* calcium metagermanate perovskite (Pnma), negative charge carriers (e⁻): HSE06+SOC peak relaxation-time-normalized power factor at 300 K 2.8 ×10¹⁰ W/(m K² s), peak relaxation-time-normalized power factor at 600 K 7.9 ×10¹⁰ W/(m K² s), peak relaxation-time-normalized power factor at 900 K 14 ×10¹⁰ W/(m K² s)
* Ni2In-type calcium hydride, negative charge carriers (e⁻): HSE06+SOC peak relaxation-time-normalized power factor at 300 K 12 ×10¹⁰ W/(m K² s), peak relaxation-time-normalized power factor at 600 K 32 ×10¹⁰ W/(m K² s), peak relaxation-time-normalized power factor at 900 K 58 ×10¹⁰ W/(m K² s)
* cubic antiperovskite Ca3GeO, negative charge carriers (e⁻): r2SCAN+SOC (remark: The undoped crystal's own electrons and holes change the coefficient by 10 μV/K or more up to 10¹⁹ per cm³ at 600 K and up to 10¹⁹ at 900 K, and the second set's often at heavier doping and lower temperature too. Those values, of which some even have their sign reversed, hang on the gap, and on giving electrons and holes the same relaxation time. r2SCAN usually makes a gap too narrow. HSE06 gives these bands a gap of 0.44 eV) peak relaxation-time-normalized power factor at 300 K 4.5 ×10¹⁰ W/(m K² s), peak relaxation-time-normalized power factor at 600 K 12 ×10¹⁰ W/(m K² s), peak relaxation-time-normalized power factor at 900 K 21 ×10¹⁰ W/(m K² s)
* Ba3P4 (Fdd2), holes: r2SCAN+SOC (remark: The undoped crystal's own electrons and holes change the coefficient by 10 μV/K or more up to 10¹⁸ per cm³ at 600 K and up to 10¹⁹ at 900 K, and the second set's often at heavier doping and lower temperature too. Those values, of which some even have their sign reversed, hang on the gap, and on giving electrons and holes the same relaxation time. r2SCAN usually makes a gap too narrow. HSE06 gives these bands a gap of 1.09 eV) peak relaxation-time-normalized power factor at 600 K 16 ×10¹⁰ W/(m K² s), peak relaxation-time-normalized power factor at 900 K 22 ×10¹⁰ W/(m K² s)
* InAsS3 (Cmc2_1), valence-band holes: HSE06+SOC peak relaxation-time-normalized power factor at 300 K 14 ×10¹⁰ W/(m K² s), peak relaxation-time-normalized power factor at 600 K 37 ×10¹⁰ W/(m K² s), peak relaxation-time-normalized power factor at 900 K 53 ×10¹⁰ W/(m K² s)
* CaCN2 (R-3m), electrons: HSE06+SOC peak relaxation-time-normalized power factor at 300 K 5.0 ×10¹⁰ W/(m K² s), peak relaxation-time-normalized power factor at 600 K 18 ×10¹⁰ W/(m K² s), peak relaxation-time-normalized power factor at 900 K 38 ×10¹⁰ W/(m K² s)
* NaCl-type cadmium selenide, negative charge carriers (e⁻): HSE06+SOC peak relaxation-time-normalized power factor at 300 K 5.8 ×10¹⁰ W/(m K² s), peak relaxation-time-normalized power factor at 600 K 16 ×10¹⁰ W/(m K² s), peak relaxation-time-normalized power factor at 900 K 27 ×10¹⁰ W/(m K² s)
* Hf2Pt2AlSb (I-42d), negative charge carriers (e⁻): r2SCAN+SOC (remark: The undoped crystal's own electrons and holes change the coefficient by 10 μV/K or more up to 10¹⁸ per cm³ at 900 K, and the second set's often at heavier doping and lower temperature too. Those values hang on the gap, and on giving electrons and holes the same relaxation time. HSE06 gives these bands a gap of 1.24 eV) peak relaxation-time-normalized power factor at 300 K 11 ×10¹⁰ W/(m K² s), peak relaxation-time-normalized power factor at 600 K 29 ×10¹⁰ W/(m K² s), peak relaxation-time-normalized power factor at 900 K 49 ×10¹⁰ W/(m K² s)
* Li2TaNbO6 (P4mm), negative charge carriers (e⁻): r2SCAN+SOC peak relaxation-time-normalized power factor at 300 K 13 ×10¹⁰ W/(m K² s), peak relaxation-time-normalized power factor at 600 K 27 ×10¹⁰ W/(m K² s), peak relaxation-time-normalized power factor at 900 K 40 ×10¹⁰ W/(m K² s)
* BaLaCuTe2Se (Cmcm), valence-band holes: r2SCAN+SOC (remark: The undoped crystal's own electrons and holes change the coefficient by 10 μV/K or more up to 10¹⁸ per cm³ at 900 K, and the second set's often at heavier doping and lower temperature too. Those values hang on the gap, and on giving electrons and holes the same relaxation time. r2SCAN usually makes a gap too narrow. HSE06 gives these bands a gap of 1.22 eV) peak relaxation-time-normalized power factor at 300 K 5.5 ×10¹⁰ W/(m K² s), peak relaxation-time-normalized power factor at 600 K 15 ×10¹⁰ W/(m K² s), peak relaxation-time-normalized power factor at 900 K 24 ×10¹⁰ W/(m K² s)
* sulphohalite (Na6(SO4)2ClF), valence-band holes: r2SCAN+SOC (remark: The holes are so heavy that they may hop rather than move in bands, which the calculation assumes) peak relaxation-time-normalized power factor at 300 K 4.9 ×10¹⁰ W/(m K² s), peak relaxation-time-normalized power factor at 600 K 7.2 ×10¹⁰ W/(m K² s), peak relaxation-time-normalized power factor at 900 K 7.3 ×10¹⁰ W/(m K² s)
* Ag2BeSnS4 (I-42m), valence-band holes: r2SCAN+SOC (remark: The undoped crystal's own electrons and holes change the coefficient by 10 μV/K or more up to 10¹⁹ per cm³ at 900 K, and the second set's often at heavier doping and lower temperature too. Those values, of which some even have their sign reversed, hang on the gap, and on giving electrons and holes the same relaxation time. r2SCAN usually makes a gap too narrow. HSE06 gives these bands a gap of 1.45 eV) peak relaxation-time-normalized power factor at 300 K 18 ×10¹⁰ W/(m K² s), peak relaxation-time-normalized power factor at 600 K 38 ×10¹⁰ W/(m K² s), peak relaxation-time-normalized power factor at 900 K 51 ×10¹⁰ W/(m K² s)
* Ag2Al2TeS3 (C2), holes: HSE06+SOC peak relaxation-time-normalized power factor at 300 K 21 ×10¹⁰ W/(m K² s), peak relaxation-time-normalized power factor at 600 K 26 ×10¹⁰ W/(m K² s), peak relaxation-time-normalized power factor at 900 K 26 ×10¹⁰ W/(m K² s)
* BaGeB2S6 (P1), electrons: HSE06+SOC peak relaxation-time-normalized power factor at 300 K 12 ×10¹⁰ W/(m K² s), peak relaxation-time-normalized power factor at 600 K 24 ×10¹⁰ W/(m K² s), peak relaxation-time-normalized power factor at 900 K 29 ×10¹⁰ W/(m K² s)
* Ag2HgSiSe3S (Cm), valence-band holes: r2SCAN+SOC (remark: The undoped crystal's own electrons and holes change the coefficient by 10 μV/K or more up to 10¹⁸ per cm³ at 600 K and up to 10¹⁹ at 900 K, and the second set's often at heavier doping and lower temperature too. Those values, of which some even have their sign reversed, hang on the gap, and on giving electrons and holes the same relaxation time. r2SCAN usually makes a gap too narrow. HSE06 gives these bands a gap of 1.21 eV) peak relaxation-time-normalized power factor at 300 K 9.2 ×10¹⁰ W/(m K² s), peak relaxation-time-normalized power factor at 600 K 24 ×10¹⁰ W/(m K² s), peak relaxation-time-normalized power factor at 900 K 38 ×10¹⁰ W/(m K² s)
* Cd(CH4N2S)2(SCN)2 (P-1), electrons: r2SCAN+SOC peak relaxation-time-normalized power factor at 300 K 10 ×10¹⁰ W/(m K² s), peak relaxation-time-normalized power factor at 600 K 14 ×10¹⁰ W/(m K² s), peak relaxation-time-normalized power factor at 900 K 14 ×10¹⁰ W/(m K² s)